Simulation summary

Formula; Space group; Functional; Remark; Result
cubic BaSrGe2O6; Fm-3m; DFT (PBEsol); -; "unit cell volume 459.7 Å³; number of formula units Z 4; volume per atom 11.49 Å³"
triclinic Na3Ni3AsO8; P-1; r²SCAN+U; -; unit-cell volume (15 atoms) 160.3 Å³
tetragonal ordered HgSn0.5Ge0.5P2; I-4; DFT (PBEsol); -; unit cell volume (16 atoms) 376.7 Å³
orthorhombic In4AlN5; Pna21; DFT (r2SCAN); -; "unit cell volume 574.8 Å³; number of formula units Z 4; volume per atom 14.37 Å³"
ScNi4Pb; Cmmm; HSE03; -; "volume of the conventional unit cell (Z = 2) 177.7 Å³; volume per atom 14.81 Å³"
orthorhombic Ga3P2As; C222; DFT (PBEsol); -; "volume of the unit cell 502.0 Å³; number of atoms in the cell 24"
cubic Ti4GeC3; P-43m; DFT (PBE); -; unit cell volume (Z = 1) 123.4 Å³
Mg2AgSn2; I41/amd; DFT (PBEsol); -; "cell volume 461.6 Å³; number of formula units Z 4; volume per atom 23.08 Å³"
trigonal Ac3NiAl2O9; P-3m1; r²SCAN+U; -; "cell volume (Z = 1) 175.5 Å³; volume per atom 11.70 Å³"
tetragonal WIr3Ga2; P4/mmm; DFT (r2SCAN); -; "unit cell volume 85.14 Å³; number of formula units Z 1"
tetragonal Na2CdO2; I4/mmm; DFT (r2SCAN); -; "volume of the unit cell 151.2 Å³; number of formula units Z 2"
tetragonal lithium iron arsenide; P4/nmm; SevenNet-l3i5 (machine-learned potential); doubtful: it relaxed to a cell whose proportions differ from the given one's by over 8%; "unit cell volume 90.64 Å³; number of formula units Z 2; volume per atom 15.11 Å³"
rhombohedral barium zirconate; R-3c; SevenNet-0 (machine-learned potential); -; "cell volume V (hexagonal axes) 462.0 Å³; number of atoms in the cell 30"
orthorhombic FeSc2Si2; Immm; DFT (PBEsol); -; unit cell volume (Z = 2) 156.1 Å³
monoclinic Y2B2O4SeS; Cm; hybrid DFT (HSE06); -; cell volume V (20 atoms) 379.3 Å³
orthorhombic carbon ditelluride; Pbcn; HSE06+D3; -; unit cell volume (12 atoms) 463.5 Å³
Sn2BNSe2; P21; r²SCAN+rVV10; -; cell volume V (24 atoms) 553.7 Å³
rhombohedral Bi2RuAlO6; R-3m; DFT (PBEsol); -; "cell volume V (hexagonal axes) 355.2 Å³; number of formula units Z 3"
RbYCo2Cl8; C2/m; r²SCAN+U+rVV10; -; cell volume (Z = 2) 681.8 Å³
Ti3Re4Si2; P-6; DFT (r2SCAN); -; "unit cell volume (Z = 1) 133.2 Å³; volume per atom 14.80 Å³"
BaCdTl; P-62m; DFT (r2SCAN); -; unit cell volume (Z = 3) 297.0 Å³
orthorhombic Sm2Ir2Ge; Immm; DFT (r2SCAN); -; cell volume V (10 atoms) 208.0 Å³
tetragonal Na2LiPSe4; I-4; hybrid DFT (HSE06); -; "cell volume 400.1 Å³; number of atoms in the cell 16; volume per atom 25.00 Å³"
cubic Li2RuIn; F-43m; hybrid DFT (HSE06); -; "cell volume V 243.9 Å³; number of atoms in the cell 16; volume per atom 15.24 Å³"
tetragonal MgSi5P2; P-4m2; DFT (r2SCAN); -; volume of the unit cell (8 atoms) 164.8 Å³
rhombohedral dibarium nitride; R-3m; r²SCAN+D3(BJ); -; "unit-cell volume (hexagonal axes) 311.9 Å³; number of formula units Z 3"
tetragonal Ba4H4IBr3; I4mm; SCAN+rVV10; -; "unit cell volume 622.3 Å³; number of formula units Z 2; volume per atom 25.93 Å³"
monoclinic Os2Ir; C2/m; PET-OMat-S (machine-learned potential); -; cell volume V (12 atoms) 173.2 Å³
rock-salt cesium fluoride; Fm-3m; vdW-DF3-opt2; -; unit cell volume (8 atoms) 213.0 Å³
trigonal Zn2InSb2; P-3m1; DFT (r2SCAN); -; volume of the conventional unit cell (5 atoms) 125.2 Å³
Ag3In5Sn3Sb; Amm2; DFT (PBEsol); -; "volume of the conventional unit cell 615.4 Å³; number of atoms in the cell 24; volume per atom 25.64 Å³"
tetragonal Fe4Co3Pt; P4/mmm; EAM (force field); doubtful: it relaxed to a cell whose proportions differ from the given one's by over 8%; cell volume V (8 atoms) 92.07 Å³